With DFT-LDA, we obtain for Sr4Cl7F (P-43m) a cell volume V (12 atoms) of 299.2 Å³.
Calculations on InMgF3 (Pm-3m) with r2SCAN meta-GGA yield a cell volume V (5 atoms) of 67.01 Å³.
Calculations on RbSc2PS2 (P-3m1) with r2SCAN+rVV10 yield a cell volume V (Z = 1) of 133.1 Å³ and a volume per atom of 22.19 Å³.
Calculations on ZrPtSi (Pnma) with GGA-PBEsol yield a cell volume V of 192.7 Å³, a number of formula units Z of 4 and a volume per atom of 16.06 Å³.
Calculations on Ba6Ti7Ta9O42 (P3) with r2SCAN meta-GGA yield a cell volume V of 844.8 Å³, a number of formula units Z of 1 and a volume per atom of 13.20 Å³.
Calculations on SnGePbSiO8 (Imm2) with r2SCAN meta-GGA yield a cell volume V (Z = 2) of 256.4 Å³.
Calculations on rhombohedral NaN3 with GGA-PBEsol yield a cell volume V (hexagonal axes, 12 atoms) of 175.7 Å³.
With r2SCAN+rVV10, we obtain for Ag2CdSnSe3S (Cm) a cell volume V of 425.8 Å³, a number of formula units Z of 2 and a volume per atom of 26.61 Å³.
Calculations on Th2Al (I4/mcm) with GGA-PBEsol yield a cell volume V (Z = 4) of 324.5 Å³.
Calculations on Be2Zn3S3Te2 (R3m) with SG4 yield a cell volume V (hexagonal axes, Z = 3) of 608.9 Å³.
With GGA-PBEsol, we obtain for Mo6GaGe (Pm-3) a cell volume V of 118.5 Å³ and a number of atoms in the cell of 8.
Calculations on B2PSb (I-42d) with PET-MAD-S 1.6 (machine-learned potential) yield a cell volume V (Z = 4) of 231.2 Å³ and a volume per atom of 14.45 Å³.